r2SCAN, harmonic run on Ni3Zr3Sb4 (I-43d, No. 220) finished: ω_upper/ω_lower of the lowest phonon gap (r2SCAN, 1 if none) = 1.13, max. phonon freq. (r2SCAN) = 273 cm^-1, lowest Γ-point optical phonon frequency (r2SCAN, negative if imaginary) = 94 cm^-1, centroid of the Sb-projected phonon DOS calculated with r2SCAN = 142 cm^-1, square root of the one-axis MSD of antimony atoms at 298 K calculated with the r²SCAN functional = 0.069 Å, square root of the one-axis MSD of antimony atoms at 0 K calculated with the r²SCAN functional = 0.0336 Å
LAK run on Li8SeO3 (Pm-3m, No. 221) finished: reciprocal of the direction-averaged inverse hole effective mass = 1.041 m_0
r²SCAN run on ZnLi2B2O5 (P1, No. 1) finished: formation energy = -2.34 eV/atom
PBE run on ScFe2O4 (Imma, No. 74) finished: total magnetic moment per atom = 0.07 μ_B/atom
PBEsol run on NaTl-type lithium aluminide, -3% [111] uniaxial strain finished: volume = 15.4 Å³/atom
r2SCAN+rVV10 run on CoSbS3 (Pnma, No. 62) finished: total magnetic moment per atom = 0.00 μ_B/atom
PBE run on Al2Nb4CN (P-3m1, No. 164) finished: volume = 14.5 Å³/atom
r2SCAN+U run on Mn2PbO6 (P-31m, No. 162) finished: total magnetic moment per atom = 0.67 μ_B/atom
isotropic Eliashberg theory in PBEsol run on Ti3Nb3HgIn (R3) finished: Tc (isotropic Migdal–Eliashberg) = 13.6 K
PBE run on Ta2TiS6 (P-31m, No. 162) finished: total magnetic moment per atom = 0.00 μ_B/atom
r2SCAN+rVV10 run on Tl2TeO3 (P21/c) finished: formation energy = -1.00 eV/atom
r²SCAN run on TcNaO3 (Pm-3m, No. 221) finished: volume = 11.2 Å³/atom
PBE plus HSE06's difference at one k-point, with HSE06 band edges run on Te in 3 µm of silicon, doped to 1.5e14 cm⁻³ finished: trap depth Ec − Et of the last level = 0.210 eV
LDA against the same structure run on lead difluoride (PbF2) (P4/nmm, No. 129), compare: structure finished: E − E_ref (LDA, ref: lower-energy structure in the trial report) = 24 meV per atom
PBE run on type-B CoSi2/Si interface with 1/3 ML Al in plane 2 and a doping concentration of 3 × 10²⁰ cm⁻³ finished: electron barrier height = 0.532 eV, work of separation = 2.92 J m-2, penetration of EF into the bands of the slab = 0.00 eV, log10 specific contact resistivity, p-type = -9.12 Ω cm²
r2SCAN+U run on CsMnTiOF5 (Imma) finished: volumetric mass density = 3.95 g/cm³, ΔE vs. competing phases = 20 meV per atom
r2SCAN+U run on Cr2TiO5 (C2/c) finished: volumetric mass density = 4.72 g/cm³, ΔE vs. competing phases = 55 meV per atom
PET-OMat, quasi-harmonic to first order, on a structure that the potential relaxed and DFT didn't run on Ni2MnO4 (Cmmm) finished: αL (directional avg., 300 K, ML potential) = 9.9 ppm/°C, linear thermal expansivity α averaged over 300–1000 K with a machine-learned force field = 11.6 ppm/°C, αa(300 K) from a machine-learned interatomic potential = 10.1 ppm/°C, linear thermal expansion coefficient along the b axis at 300 K from a machine-learned potential = 10.6 ppm/°C
r2SCAN+rVV10 run on Tl4Ta2Se11 (P-1) (remark: without LO-TO splitting) finished: maximum zone-center phonon frequency (no LO-TO splitting) = 286 cm^-1
PBEsol run on BGaP2 (P-4m2, No. 115) finished: stiffness matrix element C33 = 228.2 GPa, stiffness matrix element C44 = 100.7 GPa, VRH Poisson's ratio = 0.211, Vickers hardness (empirical model) = 12.68 GPa, polycrystalline P-wave velocity = 7.740 km/s, transverse wave speed cT in a polycrystalline solid = 4.686 km/s
r2SCAN+rVV10 run on CaCs2F4 (I4/mmm, No. 139) finished: volume = 20.9 Å³/atom
r²SCAN run on BiLi6Sb (P4/mmm, No. 123), (1,1) superlattice (remark: doubtful) finished: volume = 17.9 Å³/atom
r2SCAN+rVV10 run on KGdTe4 (P4/nbm) finished: volumetric mass density = 5.79 g/cm³, ΔE vs. competing phases = -8 meV per atom, cohesion energy = 3.64 eV/atom
r²SCAN run on La3Rh2P (Cmmm), element: Rh finished: average screening contribution to the Rh 3d5/2 shift = 0.43 eV